Calculated properties

crystal; space group; method; result
Ba2Ru7O18; P-1; r2SCAN; "electron density of states mass 9.6 m_e; effective density of conduction states at 300 K 7.5e+20 per cm³; distance to the next conduction band of its spin 0.00 eV; hole mass 12 m_e; hole density of states mass 10 m_e; effective density of valence states at 300 K 8.3e+20 per cm³"
FO3SbSe; P21/m; r2SCAN+rVV10; "electron density of states mass 2.2 m_e; effective density of conduction states at 300 K 8.1e+19 per cm³; distance to the next conduction band 0.09 eV; hole mass 1.2 m_e; hole density of states mass 3.2 m_e; effective density of valence states at 300 K 1.5e+20 per cm³"
Sc2Se4Ti; C2/m; r2SCAN; "electron density of states mass 2.4 m_e; effective density of conduction states at 300 K 9.1e+19 per cm³; distance to the next conduction band of its spin 0.03 eV; hole mass 1.4 m_e; hole density of states mass 1.7 m_e; effective density of valence states at 300 K 5.3e+19 per cm³"
C18H17N3; P-1; r2SCAN+rVV10; "electron density of states mass 7.6 m_e; effective density of conduction states at 300 K 5.2e+20 per cm³; distance to the next conduction band 0.11 eV; hole mass 4.5 m_e; hole density of states mass 6.7 m_e; effective density of valence states at 300 K 4.3e+20 per cm³"
Rb2KReO4; I-4; r2SCAN; "electron density of states mass 4.5 m_e; effective density of conduction states at 300 K 2.4e+20 per cm³; distance to the next conduction band 0.14 eV; hole mass 6.9 m_e; hole density of states mass 13 m_e; effective density of valence states at 300 K 1.2e+21 per cm³"
AtC2LaO6; C2/c; r2SCAN; "electron density of states mass 7.2 m_e; effective density of conduction states at 300 K 4.8e+20 per cm³; distance to the next conduction band 0.09 eV; hole mass 4.5 m_e; hole density of states mass 9.5 m_e; effective density of valence states at 300 K 7.4e+20 per cm³"
Cl6TeTl2; Fm-3m; r2SCAN+rVV10; "electron density of states mass 1.4 m_e; effective density of conduction states at 300 K 4.2e+19 per cm³; distance to the next conduction band 0.97 eV; hole mass 2.8 m_e; hole density of states mass 9.6 m_e; effective density of valence states at 300 K 7.5e+20 per cm³"
CuLiPaS3; P21/m; r2SCAN; "electron density of states mass 19 m_e; effective density of conduction states at 300 K 2.1e+21 per cm³; distance to the next conduction band of its spin 0.00 eV; hole mass 2.0 m_e; hole density of states mass 4.0 m_e; effective density of valence states at 300 K 2e+20 per cm³"
BBr2KO3Zn2; R32; r2SCAN; "electron density of states mass 0.45 m_e; effective density of conduction states at 300 K 7.5e+18 per cm³; distance to the next conduction band 2.35 eV; hole mass 2.4 m_e; hole density of states mass 5.8 m_e; effective density of valence states at 300 K 3.5e+20 per cm³"
manganese(III) metaphosphate; P-1; r2SCAN+U; "electron density of states mass 12 m_e; effective density of conduction states at 300 K 1e+21 per cm³; distance to the next conduction band of its spin 0.01 eV; hole mass 50 m_e; hole density of states mass 13 m_e; effective density of valence states at 300 K 1.2e+21 per cm³"
Se4V; C2/c; r2SCAN+rVV10; "electron density of states mass 0.87 m_e; effective density of conduction states at 300 K 2.1e+19 per cm³; distance to the next conduction band of its spin 0.07 eV; hole mass 2.9 m_e; hole density of states mass 3.1 m_e; effective density of valence states at 300 K 1.4e+20 per cm³"
Bi2KO6Sb; R3; r2SCAN; "electron density of states mass 4.6 m_e; effective density of conduction states at 300 K 2.5e+20 per cm³; distance to the next conduction band 0.47 eV; hole mass 3.1 m_e; hole density of states mass 3.1 m_e; effective density of valence states at 300 K 1.4e+20 per cm³"
BCuHg2S4; I-4; r2SCAN; "electron density of states mass 0.12 m_e; effective density of conduction states at 300 K 1e+18 per cm³; distance to the next conduction band 1.47 eV; hole mass 0.91 m_e; hole density of states mass 1.5 m_e; effective density of valence states at 300 K 4.4e+19 per cm³"
CsK2LaO8V2; P21/m; r2SCAN; "electron density of states mass 16 m_e; effective density of conduction states at 300 K 1.5e+21 per cm³; distance to the next conduction band 0.00 eV; hole mass 11 m_e; hole density of states mass 12 m_e; effective density of valence states at 300 K 1.1e+21 per cm³"
Na3Mg2SbO6; C2/m; r2SCAN; "electron density of states mass 0.41 m_e; effective density of conduction states at 300 K 6.6e+18 per cm³; distance to the next conduction band 3.78 eV; hole mass 5.9 m_e; hole density of states mass 13 m_e; effective density of valence states at 300 K 1.2e+21 per cm³"
AuBi3O6; P2/m; r2SCAN; "electron density of states mass 1.5 m_e; effective density of conduction states at 300 K 4.4e+19 per cm³; distance to the next conduction band 1.58 eV; hole mass 2.0 m_e; hole density of states mass 5.4 m_e; effective density of valence states at 300 K 3.1e+20 per cm³"